First-principles data

Cu3Nb2O8 (space group P-1); r²SCAN; mean electron mass: 7.40 m_e
Mn2O6SnZn (space group R3); r2SCAN+U; elastic constant (C15): -5.2 GPa
Li2MoO6U (space group P1); r2SCAN+U; calculated least direct gap: 1.33 eV; calculated band gap with spin-orbit coupling: 1.11 eV
yttrium monoaluminate perovskite; TASK; calculated excess of the least direct gap over the band gap in TASK: 0.00 eV
ordered SrMgSe0.5S1.5 (space group Pmm2); PBEsol; static permittivity: 15.0
CuNb3S6Sn (space group P6_3); r²SCAN; net moment: 0.00 μB/atom
HfTi3 (space group R-3m); r²SCAN; density: 7.08 g/cm³; energy above competing phases: 95 meV/atom; cohesive energy: 5.02 eV/atom; states at Fermi level: 1.11 per eV per atom
CuGa4PdY2 (space group Amm2); r²SCAN; absorption of a small sphere in water (400 to 700 nm): 15 μm²/μm³; absorption of a small sphere in water (700 to 1350 nm): 4.5 μm²/μm³
Ir2TaTi (space group Pm); SevenNet-l3i5 (machine-learned potential) (remark: doubtful; without LO-TO splitting); top optical phonon: 174 cm-1
P212121 As2O5(100) on I4/mmm Ca4P2O(110); r2SCAN+rVV10 with HSE06 band edges; valence offset (film less substrate): -3.66 eV; conduction offset (film less substrate): -1.91 eV
CdN2Si (space group Pna2_1), (0 1 0)-oriented surface, N termination above CdSi; r²SCAN; surface energy: 1.92 J/m2
B2KO6U (space group R-3); r2SCAN+U; quadrupole coupling size (B): 2.59 MHz; highest NQR line (B): 1.29 MHz; field gradient Vzz (O): 5.35 ×10²¹ V/m²; field gradient's asymmetry (O): 0.99; quadrupole coupling size (O): 3.31 MHz; highest NQR line (O): 0.878 MHz
Ag6AuPd (space group P-6m2); r²SCAN; absorption of a small sphere in water (400 to 700 nm): 34 μm²/μm³; absorption of a small sphere in water (700 to 1350 nm): 2.1 μm²/μm³
InCrFCl2 (space group P4/mmm); PBEsol; energy of formation: -1.25 eV/atom
Br3ITa (space group Immm); r2SCAN+rVV10; energy above hull: 7 meV/atom; cohesive energy: 3.77 eV/atom; density: 5.88 g/cm³; formation energy with spin-orbit coupling: -0.912 eV/atom
Au2Ga3 (space group P-3m1); r²SCAN; absorption of a small sphere in water (400 to 700 nm): 8.8 μm²/μm³; absorption of a small sphere in water (700 to 1350 nm): 1.9 μm²/μm³
CuMg2Y2 (space group Ibam); r²SCAN; elastic constant (C44): 19.6 GPa; elastic constant (C55): 9.8 GPa; elastic constant (C66): 16.1 GPa
Bi4O9Zn (space group P2/c); r²SCAN; elastic constant (C46): 1.7 GPa
I6LiRb2V (space group C2/m); r2SCAN+U+rVV10; electrons per atom (filled shells, Rb 4p): 6.0; band centre from the valence band top (filled shells, Rb 4p): -10.07 eV; electrons per atom (filled shells, V 3d): 3.5; band centre from the valence band top (filled shells, V 3d): -1.81 eV; electrons per atom (filled shells, I 5p): 5.5; band centre from the valence band top (filled shells, I 5p): -1.52 eV
Ga2O6SrTi (space group C2/c); r²SCAN; energy above hull: 105 meV/atom; cohesive energy: 5.59 eV/atom; density: 4.40 g/cm³
AuHI (space group Fmmm); r2SCAN+rVV10 shifted to the HSE06 gap; refractive index at long wavelengths: 2.58; electronic permittivity: 6.66; refractive index at 589 nm: 2.84; birefringence at long wavelengths: 0.814; birefringence at 589 nm: 1.100; onset of direct absorption at 1 per μm: 3.02 eV
Ag2Ga2TeS3 (space group C2), (20-1) surface, ending in S over Ga, from the bulk band edges; HSE06; surface electron affinity: 4.30 eV
Hf3Pd (space group Cmcm); r²SCAN; states at the Fermi level per eV per atom of its element (Hf 5d): 0.94; states at the Fermi level per eV per atom of its element (Pd 4d): 0.16
NdGaO3 (space group Pnma); PBE0 (remark: 4f levels left out); band gap by PBE0: 6.34 eV; vs experiment: band gap = 3.8 eV (single crystal)
BaO8P2Rh (space group C2/m); r²SCAN; log moment slope with log volume: 0.06; hydrostatic bulk modulus: 63.5 GPa
KNaBeH4 (space group P63); HSE06; calculated band gap: 5.66 eV
Cl2H8N4Zn (space group C2/m); r2SCAN+rVV10; shear modulus: 17.1 GPa; Young's modulus: 43.7 GPa; Poisson ratio: 0.28; density: 2.42 g/cm³; hydrostatic bulk modulus: 31.7 GPa; universal anisotropy index: 0.87
AlCTaTi (space group P-6m2), boron incorporated on the carbon sublattice, 1 in 8; r²SCAN; substitution energy: 0.95 eV
AlMoPd6 (space group P4/mmm); PBEsol; lowest optical phonon at the zone centre (negative if imaginary): 105.4 cm⁻¹
Fe3Zn (space group Cmmm); r²SCAN; interband ε2 (0.5 eV): 65; interband ε2 (0.75 eV): 54; interband ε2 (1 eV): 63; interband ε2 (1.25 eV): 36; interband ε2 (1.5 eV): 29; interband ε2 (2 eV): 23
ordered Zr0.75Ti0.25Al2 (space group R3m); r²SCAN; colour CIELAB (L*): 80; colour CIELAB (a*): -1; colour CIELAB (b*): 2; colour CIELAB (C*): 2
Ba3BiO9Te2 (space group P-3m1); r²SCAN; electrons per atom (filled shells, Ba 5p): 5.9; band centre from the Fermi level (filled shells, Ba 5p): -13.74 eV; electrons per atom (filled shells, Bi 6s): 1.7; band centre from the Fermi level (filled shells, Bi 6s): -9.64 eV; electrons per atom (filled shells, Bi 6p): 1.3; band centre from the Fermi level (filled shells, Bi 6p): -5.92 eV